First-principles data

Within r2SCAN+rVV10, triclinic C20H10CoN12 [No. 2] is found to have a single-crystal elastic constant C44 of 15.0 GPa, a single-crystal elastic constant C55 of 5.1 GPa, a single-crystal elastic constant C66 of 5.3 GPa, a single-crystal elastic constant C14 of -6.2 GPa, a single-crystal elastic constant C15 of -2.0 GPa and a single-crystal elastic constant C16 of 1.4 GPa.
ScTi2N3 [Immm] was studied in r²SCAN, where its single-crystal elastic constant C44 equals 180 GPa, its single-crystal elastic constant C55 equals 203 GPa and its single-crystal elastic constant C66 equals 183 GPa.
Within r²SCAN, CaBiGaB2O7 [Cmm2] is found to have a single-crystal elastic constant C44 of 72.4 GPa, a single-crystal elastic constant C55 of 68.7 GPa and a single-crystal elastic constant C66 of 67.1 GPa.
monoclinic BaNiRu2O8 [No. 12] was studied in r2SCAN+U, where its single-crystal elastic constant C11 equals 55.5 GPa, its single-crystal elastic constant C12 equals 23.4 GPa, its single-crystal elastic constant C13 equals 19.8 GPa, its single-crystal elastic constant C22 equals 118 GPa, its single-crystal elastic constant C23 equals 47.8 GPa and its single-crystal elastic constant C33 equals 82.1 GPa.
monoclinic BaAgBiS3 [No. 11] was studied in r2SCAN+rVV10, where its single-crystal elastic constant C11 equals 57.4 GPa, its single-crystal elastic constant C12 equals 38.0 GPa, its single-crystal elastic constant C13 equals 32.7 GPa, its single-crystal elastic constant C22 equals 102 GPa, its single-crystal elastic constant C23 equals 32.1 GPa and its single-crystal elastic constant C33 equals 94.2 GPa.
Gd6Co2Al [Immm] was studied in r²SCAN, where its single-crystal elastic constant C44 equals 25.0 GPa, its single-crystal elastic constant C55 equals 22.0 GPa and its single-crystal elastic constant C66 equals 33.7 GPa.
Within r²SCAN, hexagonal Eu(OH)3 [No. 176] is found to have a single-crystal elastic constant C11 of 107 GPa, a single-crystal elastic constant C12 of 43.9 GPa, a single-crystal elastic constant C13 of 54.2 GPa, a single-crystal elastic constant C33 of 164 GPa and a single-crystal elastic constant C44 of 17.4 GPa.
Within r²SCAN, orthorhombic Sr3MgAl [No. 63] is found to have a single-crystal elastic constant C11 of 42.8 GPa, a single-crystal elastic constant C12 of 14.4 GPa, a single-crystal elastic constant C13 of 5.8 GPa, a single-crystal elastic constant C22 of 29.6 GPa, a single-crystal elastic constant C23 of 13.9 GPa and a single-crystal elastic constant C33 of 43.4 GPa.
Within r²SCAN, orthorhombic Ba2Au5Al5 [No. 38] is found to have a single-crystal elastic constant C44 of 40.7 GPa, a single-crystal elastic constant C55 of 45.3 GPa and a single-crystal elastic constant C66 of 39.1 GPa.
Within r²SCAN, monoclinic BaInTaO5 [No. 15] (remark: elastically unstable) is found to have a single-crystal elastic constant C44 of 10.3 GPa, a single-crystal elastic constant C55 of 68.5 GPa, a single-crystal elastic constant C66 of 32.2 GPa, a single-crystal elastic constant C15 of 57.1 GPa, a single-crystal elastic constant C25 of 10.6 GPa and a single-crystal elastic constant C35 of -14.2 GPa.
monoclinic Au6Sn2Sb [No. 12] was studied in r²SCAN, where its single-crystal elastic constant C44 equals 7.2 GPa, its single-crystal elastic constant C55 equals 10.1 GPa, its single-crystal elastic constant C66 equals 9.7 GPa, its single-crystal elastic constant C15 equals -3.0 GPa, its single-crystal elastic constant C25 equals -5.5 GPa and its single-crystal elastic constant C35 equals -6.7 GPa.
Within r²SCAN, monoclinic Zr2Ti3Nb2 [No. 12] is found to have a single-crystal elastic constant C11 of 131 GPa, a single-crystal elastic constant C12 of 95.7 GPa, a single-crystal elastic constant C13 of 98.4 GPa, a single-crystal elastic constant C22 of 135 GPa, a single-crystal elastic constant C23 of 87.5 GPa and a single-crystal elastic constant C33 of 136 GPa.
monoclinic Ag7Zn4Al [No. 12] was studied in r²SCAN, where its single-crystal elastic constant C44 equals 37.8 GPa, its single-crystal elastic constant C55 equals 20.5 GPa, its single-crystal elastic constant C66 equals 52.7 GPa, its single-crystal elastic constant C15 equals 26.8 GPa, its single-crystal elastic constant C25 equals -14.9 GPa and its single-crystal elastic constant C35 equals -13.0 GPa.
Within r²SCAN, triclinic ordered Hf0.25Zr0.75O2 [No. 1] is found to have a single-crystal elastic constant C11 of 395 GPa, a single-crystal elastic constant C12 of 128 GPa, a single-crystal elastic constant C13 of 140 GPa, a single-crystal elastic constant C22 of 387 GPa, a single-crystal elastic constant C23 of 105 GPa and a single-crystal elastic constant C33 of 363 GPa.
ZrSi2 [Fddd] was studied in r²SCAN, where its single-crystal elastic constant C44 equals 70.7 GPa, its single-crystal elastic constant C55 equals 99.9 GPa and its single-crystal elastic constant C66 equals 87.4 GPa.
orthorhombic MgNi2In2 [No. 59] was studied in r²SCAN, where its single-crystal elastic constant C44 equals 44.3 GPa, its single-crystal elastic constant C55 equals 45.3 GPa and its single-crystal elastic constant C66 equals 32.7 GPa.